Computed values

## PdHfMg [P4/nmm]
DFT-HSE06 results
lowest optical phonon at the zone centre (negative if imaginary): 89.31 cm⁻¹

## MoNb2Zr3N6 [P3m1]
DFT-PBEsol results
lowest optical phonon at the zone centre (negative if imaginary): 50.99 cm⁻¹
resistivity from phonons at 300 K (in the basal plane): 83.31 μΩ cm
resistivity from phonons at 300 K (along c): 188.1 μΩ cm
electron-phonon coupling constant λ: 0.825
electrons' mean free path at 300 K: 1.802 nm

## Cd3PbS4 [Cm], +3% biaxial strain in the (100) plane
DFT-HSE06 results
lowest optical phonon at the zone centre (negative if imaginary): 24.95 cm⁻¹

## nickel tungstate [P2/c], +1.5% biaxial strain in the (010) plane
DFT-HSE06 results
remark: not the ground state
lowest optical phonon at the zone centre (negative if imaginary): 91.09 cm⁻¹

## RbK2OBr [P4/mmm]
DFT-PBEsol results
remark: doubtful
lowest optical phonon at the zone centre (negative if imaginary): 25.01 cm⁻¹

## Al2Ti6C [P4/mmm]
PET-MAD-S 1.6 (machine-learned potential) results
lowest optical phonon at the zone centre (negative if imaginary): 165.8 cm⁻¹

## L12 Pt3Hf [Pm-3m], -2.25% biaxial strain in the (001) plane, other dimensions held
DFT (LDA) results
lowest optical phonon at the zone centre (negative if imaginary): 128.0 cm⁻¹

## Pb4GeSn3 [Amm2]
DFT-r2SCAN results
lowest optical phonon at the zone centre (negative if imaginary): 17.37 cm⁻¹

## PbMg2SiP4 [I-4]
PET-OMat-S (machine-learned potential) results
lowest optical phonon at the zone centre (negative if imaginary): 89.89 cm⁻¹

## GaNiCoTi [I-4m2], at 4 GPa
DFT-HSE06 results
lowest optical phonon at the zone centre (negative if imaginary): 181.4 cm⁻¹

## ZnAgPdBa [R3m]
DFT-PBEsol results
lowest optical phonon at the zone centre (negative if imaginary): 56.57 cm⁻¹
resistivity from phonons at 300 K (in the basal plane): 13.14 μΩ cm
resistivity from phonons at 300 K (along c): 42.20 μΩ cm
electron-phonon coupling constant λ: 0.282
electrons' mean free path at 300 K: 10.36 nm

## Sr2AlBiO6 [I4/m]
DFT-HSE06 results
lowest optical phonon at the zone centre (negative if imaginary): -32.48 cm⁻¹